Computed values

CaCu3V4O12 (space group R-3, no. 148) by r²SCAN+U → volume of the unit cell (hexagonal axes, Z = 3) 581.4 Å³, volume per atom 9.690 Å³
Lu2PdGa8 (space group P4/mmm, no. 123) by PET-OMat-S (machine-learned potential) → unit cell volume (Z = 1) 205.3 Å³
Cu(NO3)2 (space group C2/c, no. 15) by DFT-PBEsol → unit cell volume (36 atoms) 594.4 Å³, volume per atom 16.51 Å³
monoclinic InSe (space group C2/m) by PBE+D3 (remark: doubtful: it relaxed to a cell whose proportions differ from the given one's by over 8%) → unit cell volume 221.5 Å³, number of atoms in the cell 8
Mn2Cr3WB8 (space group C2, no. 5) by PET-OMat-S (machine-learned potential) → cell volume V 234.2 Å³, number of formula units Z 2
LiTl2CuSe2 (space group Ibam) by r²SCAN+rVV10 → volume of the unit cell 548.6 Å³, number of formula units Z 4
ZnIn2O4 (space group Cmcm, no. 63) by SevenNet-0 (machine-learned potential) → cell volume V 343.1 Å³, number of formula units Z 4
ZrVGe (space group I4/mmm) by DFT-r2SCAN → volume of the unit cell (Z = 4) 202.6 Å³
BaSrAlNbO6 (space group F-43m) by DFT-r2SCAN → unit cell volume 490.3 Å³, number of atoms in the cell 40
LuCo4Ga (space group F-43m, no. 216) by DFT-HSE06 → volume of the unit cell 352.0 Å³, number of atoms in the cell 24
RbMg2IO6 (space group P-31m) by DFT-PBE → unit cell volume 175.5 Å³, number of atoms in the cell 10
Cs5HBr4 (space group I4/mmm, no. 139) by r²SCAN+rVV10 → unit-cell volume 902.4 Å³, number of formula units Z 2, volume per atom 45.12 Å³
Cs4NiAl3O8 (space group P-4, no. 81) by DFT-r2SCAN → unit cell volume (Z = 1) 273.3 Å³, volume per atom 17.08 Å³
Sc5Bi3 (space group Pnma, no. 62) by DFT-r2SCAN → cell volume V (32 atoms) 790.4 Å³, volume per atom 24.70 Å³
Hf2ZrTiN4 (space group I4/mmm, no. 139) by DFT-PBEsol → volume of the unit cell (16 atoms) 176.8 Å³
Pb2TiTcO6 (space group Pm, no. 6) by DFT-r2SCAN → conventional cell volume (30 atoms) 378.0 Å³
BaPdSn2 (space group Cmcm) by HSEsol → volume of the unit cell (16 atoms) 430.5 Å³, volume per atom 26.91 Å³
Ta2NbN3 (space group P-6m2, no. 187) by DFT-PBEsol → conventional cell volume 127.2 Å³, number of atoms in the cell 12
Zn4VPN6 (space group Cm, no. 8) by DFT-HSE06 → volume of the unit cell 264.2 Å³, number of atoms in the cell 24
LaAu3 (space group P63/mmc, no. 194) by DFT-PBE → cell volume (Z = 2) 183.7 Å³
Ga3BN2P2 (space group P3m1) by AM05 → volume of the unit cell 108.0 Å³, number of formula units Z 1
Y2Ga2AlN5 (space group I-4m2, no. 119) by PET-OMAD-S (machine-learned potential) → unit cell volume 270.7 Å³, number of atoms in the cell 20
LaRu2BiO6 (space group R32, no. 155) by DFT-PBEsol → volume of the conventional unit cell (hexagonal axes) 360.2 Å³, number of formula units Z 3
InGaN2 (space group R3m, no. 160) by GFN1-xTB (tight binding) → unit cell volume (hexagonal axes) 179.3 Å³, number of formula units Z 3
Pd3Zn (space group I4/mmm) by DFT-HSE06 → cell volume V 117.6 Å³, number of atoms in the cell 8, volume per atom 14.70 Å³
HfNbC2 (space group R-3m, no. 166) by DFT-PBE → unit cell volume (hexagonal axes, 12 atoms) 142.3 Å³, volume per atom 11.86 Å³
diamond-cubic Ge (space group Fd-3m) by DFT-PBEsol → unit cell volume 182.4 Å³, number of atoms in the cell 8
PtSnO3(CO3) (space group P1, no. 1) by r²SCAN+rVV10 → cell volume 201.2 Å³, number of atoms in the cell 18
AgInTeSe (space group I212121, no. 24) by r²SCAN+rVV10 → unit-cell volume (16 atoms) 486.6 Å³
Bi4GeTe7 (space group P-3m1, no. 164) by rVV10 → cell volume V (12 atoms) 420.4 Å³
NaHg2InS4 (space group Cm, no. 8) by DFT-PBEsol → cell volume V 414.4 Å³, number of formula units Z 2, volume per atom 25.90 Å³
zinc-blende InP (space group F-43m, no. 216) by r²SCAN+rVV10, at 300 K with vibrations → unit cell volume 205.0 Å³, number of formula units Z 4, volume per atom 25.63 Å³